Q: What does r2SCAN+rVV10 give for ordered Ba<sub>0.5</sub>Ca<sub>0.5</sub>S (space group R-3m, #166)?
A: The mean phonon frequency (Ba) is 95 cm-1, the mean phonon frequency (Ca) is 171 cm-1 and the mean phonon frequency (S) is 197 cm-1.

Q: What does DFT-r2SCAN give for NiRh2Ir8 (space group C2/m)?
A: The elastic constant (C11) is 625 GPa, the elastic constant (C12) is 236 GPa, the elastic constant (C13) is 170 GPa, the elastic constant (C22) is 541 GPa, the elastic constant (C23) is 240 GPa and the elastic constant (C33) is 618 GPa.

Task: estimate the r2SCAN with HSE06 band edges result for Cl<sub>O</sub> in Al<sub>2</sub>Ge<sub>2</sub>O<sub>7</sub> (space group C2/c, #15) (4e position (0, 0.67, 0.25), grown under conditions most conducive to this defect).
Answer: formation energy with Fermi level at valence band top (charge +1) -1.61 eV and formation energy with Fermi level at valence band top (charge -1) 6.60 eV

Q: What does DFT-r2SCAN give for Mg<sub>2</sub>ZrZn<sub>9</sub> (space group R-3m, #166)?
A: The energy of formation is -0.2 eV/atom.

Q: What does r2SCAN+U give for K<sub>2</sub>Ni(H<sub>2</sub>P<sub>2</sub>O<sub>7</sub>)<sub>2</sub>·2H<sub>2</sub>O (space group P-1, #2)?
A: The magnetisation is 0.066 T.

Task: estimate the DFT-HSE06 result for a Ba<sub>2</sub>OTe(001) slab (space group P4/nmm, #129) (outermost layer Ba, subsurface Te, from the bulk band edges).
Answer: surface electron affinity 1.8 eV

Task: estimate the DFT-r2SCAN result for a Nb<sub>3</sub>VO<sub>8</sub>(100) slab (space group Cm, #8) (outermost layer half a plane of O, subsurface Nb).
Answer: work function 3.9 eV

Q: What does AM05 give for W<sub>2</sub>Pt (space group I4/mcm, #140)?
A: The lowest optical phonon at the zone centre (negative if imaginary) is 83.40 cm⁻¹.

Task: estimate the r2SCAN shifted to the HSE06 gap result for HfSnO<sub>4</sub> (space group Cmmm, #65).
Answer: refractive index at long wavelengths 1.97, electronic permittivity 3.87, refractive index at 589 nm 2.00, birefringence at long wavelengths 0.105, birefringence at 589 nm 0.107 and Abbe number 43

Q: What does DFT-r2SCAN give for Mg<sub>4</sub>Ag<sub>3</sub>In (space group P4/mmm, #123)?
A: The interband ε2 (3 eV) is 4.5 and the interband ε2 (5 eV) is 1.8.

Task: estimate the r2SCAN+rVV10 result for the (001) surface of PdSe2I6 (space group P-1).
Answer: surface energy 0.1 J/m2

Task: estimate the r2SCAN with HSE06 band edges result for Tb<sub>Zn</sub> in ZnBe<sub>3</sub>Te<sub>4</sub> (space group P-43m, #215).
Answer: unpaired electrons outside 4f shells (charge +1) 0.00 and unpaired electrons outside 4f shells (charge 0) 1

In experiments on Ta (Im-3m), the density is 16.4 g/cm³ (298 K).
Q: What does DFT-r2SCAN give for Ta (space group Cccm, #66)?
A: The lattice constant a is 2.935 Å, the lattice constant b is 5.145 Å, the lattice constant c is 14.65 Å, the density is 16.30 g/cm³, the mean distance to the nearest neighbour is 2.847 Å and the shortest distance from Ta to another atom is 2.847 Å.

Q: What does r2SCAN+rVV10 give for C<sub>4</sub>H<sub>6</sub>HgN<sub>8</sub> (space group I4<sub>1</sub>/a, #88)?
A: The calculated least direct gap is 4.23 eV and the calculated band gap with spin-orbit coupling is 4.10 eV.

Task: estimate the DFT-HSE06 result for Tl2AgPaTe4 (space group P2/m).
Answer: calculated least direct gap 0.99 eV, calculated band gap with spin-orbit coupling 0.69 eV and calculated least direct gap with spin-orbit coupling 0.81 eV

Q: What does DFT-r2SCAN give for GdTa<sub>7</sub>O<sub>19</sub> (space group P-6c2, #188)?
A: The elastic constant (C11) is 274 GPa, the elastic constant (C12) is 236 GPa, the elastic constant (C13) is 100 GPa, the elastic constant (C33) is 400 GPa and the elastic constant (C44) is 78.4 GPa.